Calculated properties

crystal & symmetry & system & theory & remark & result \\
\hline
amorphous W57Cu43 & - & - & DFT-r2SCAN & a learned potential made the glass; the alloy has partly unmixed; some cells are partly ordered & harmonic heat capacity at 100 K 0.129 J/(g K); harmonic heat capacity at 150 K 0.157 J/(g K); harmonic heat capacity at 200 K 0.169 J/(g K); harmonic heat capacity at 250 K 0.176 J/(g K); harmonic heat capacity at 300 K 0.180 J/(g K); harmonic heat capacity at 400 K 0.184 J/(g K) \\
Co2Fe0.75Hf0.25Al & Fm-3m & random alloy & DFT-r2SCAN & - & V/N 11.9 Å3/atom \\
Mg$_{2}$Ni$_{3}$Sn intermetallic & P6$_{3}$/mmc & - & DFT-r2SCAN & - & volume-specific absorption cross-section σ$_{abs}$/V of a small sphere in H₂O (400–700 nm) 19 μm²/μm³; volume-specific absorption cross-section σ$_{abs}$/V of a small sphere in H₂O (700–1350 nm) 5.3 μm²/μm³ \\
C$_{10}$H$_{6}$Cd$_{2}$O$_{10}$ & C2/c & - & r2SCAN+rVV10 & - & bulk-to-shear modulus ratio 2.05; compressional wave velocity 4.61 km s⁻¹; v$_{t}$ 2.51 km s⁻¹; mean sound velocity v$_{m}$ 2.80 km s⁻¹; θ$_{D}$ 387 K; minimum phonon thermal conductivity 1.2 W/(m·K) \\
PbAt$_{2}$ & P6$_{3}$mc & uniaxially strained by +1.2% along [11$\bar{2}$0] & rVV10 & - & lowest zone-center optical phonon frequency (negative if imaginary) 15.14 cm⁻¹ \\
TlBi2PuO8 & C2/m & - & DFT-r2SCAN & - & average Bader volume of Tl 18.6 Å3; average Bader volume of Bi 18.6 Å3; average Bader volume of Pu 13.3 Å3; average Bader volume of O 15.2 Å3 \\
thallium magnesium osmium oxide TlMg$_{2}$OsO$_{6}$ & C2 & - & DFT-HSE06 & - & calculated energy gap 2.18 eV \\
barium gallium nitride Ba$_{3}$Ga$_{2}$N$_{4}$ & Pnna & T/K = 600 & DFT-r2SCAN & - & 50% quantile of the κ$_{L}$-weighted phonon frequency distribution for a 100 nm grain size 69 cm⁻¹; 90% quantile of the κ$_{L}$-weighted phonon frequency distribution for a 100 nm grain size 278 cm⁻¹ \\
strontium bismuth ruthenium oxide Sr$_{2}$BiRuO$_{6}$ & C2/m & - & DFT-r2SCAN & - & effective electron mass at 16° to the a* axis 0.55 m₀; effective mass of electrons along the crystallographic b axis 0.87 m₀; electron effective mass at 16° from the c axis 0.88 m₀ \\
V$_{3}$Si/Cd$_{2}$SeTe(001) interface & - & - & DFT-r2SCAN & - & interface energy 0.98 J/m2 \\
Cd$_{2}$OSe & Cmc2$_{1}$ & - & DFT-r2SCAN & - & R at λ = 450 nm 23 %; R at λ = 550 nm 22 %; R at λ = 633 nm 22 %; R at λ = 650 nm 22 % \\
Li3IBr2 & Cc & - & r2SCAN+rVV10 shifted to the HSE06 gap & - & refractive index n (λ → ∞) 1.73; electronic part of the relative permittivity (ε$_{el}$) 2.99; real part of the complex refractive index at 589 nm 1.76; optical birefringence (λ → ∞) 0.001; refractive-index anisotropy at 589 nm 0.001; reciprocal dispersive power 34 \\
LaIrIn2 & Cmcm & (001) surface, 12.2 Å film & r2SCAN+SOC & doubtful: it includes the strain energy of another functional's geometry & surface formation energy 1.12 J/m2 \\
RhAu$_{3}$Cu$_{4}$ intermetallic & C2/m & - & DFT-r2SCAN & - & shortest nearest-neighbor distance 2.621 Å \\
Cr3N & P6322 & - & GAM & - & N(E) within ~0.2 eV of E$_{F}$ 1.018 states/eV per atom \\
VRh$_{4}$Al$_{5}$ intermetallic & P4/mmm & - & DFT-r2SCAN & - & V/N 13.5 Å3/atom \\
zirconium indium nitride Zr$_{3}$InN & Pmmm & - & DFT-PBEsol & - & resistivity ρ at 300 K 65.7 μΩ cm \\
Cs$_{2}$PaI$_{5}$Cl & I4mm & - & r2SCAN+rVV10 & - & electron effective mass in the ab plane 36 m₀; electron effective mass along [001] 22 m₀ \\
HfZrIr intermetallic & Fmmm & (331) surface plane & DFT-r2SCAN & - & surface formation energy 2.12 J/m2 \\
nickel aluminum silicide Ni$_{2}$AlSi & Fm$\bar{3}$m & - & DFT-PBEsol & - & N(E) within ~0.2 eV of E$_{F}$ 0.291 states/eV per atom; Fermi velocity averaged over the Fermi surface 8.047 10⁵ m/s; Voigt–Reuss–Hill shear modulus 62.30 GPa; Young's modulus E in the Hill approximation 169.1 GPa; C$_{11}$ 235.8 GPa; C$_{12}$ 177.3 GPa \\
GeH$_{3}$BCl$_{5}$PPb & P2$_{1}$/m & under 1 GPa & DFT (LDA) & - & electron band mass 1.00 m₀ \\
Zn$_{2}$InSbO$_{6}$ & R3 & 121Sb nuclear gamma resonance (NGR) spectrum & DFT-r2SCAN & - & isomer shift (IS) at the Sb site relative to InSb 7.88 mm/s; e²qQ for Sb -0.24 mm/s; principal EFG component V$_{zz}$ at the Sb site 0.56 ×10²¹ V/m²; η$_{Q}$(Sb) 0.00 \\
Ba$_{31}$O$_{30}$(OH)Br & I4mm & - & DFT-r2SCAN & - & shear elastic modulus 31 GPa; elastic modulus (E) 80 GPa \\
CeCo4B4 (cerium cobalt boride) & P4_2/nmc & - & DFT-r2SCAN & - & principal EFG component V$_{zz}$ at the Co site 1.68 ×10²¹ V/m²; η$_{Q}$(Co) 0.95; Co NQCC (absolute value) 17.0 MHz; highest nuclear quadrupole resonance frequency of cobalt 3.29 MHz; principal EFG component V$_{zz}$ at the B site -0.46 ×10²¹ V/m²; η$_{Q}$(B) 0.35 \\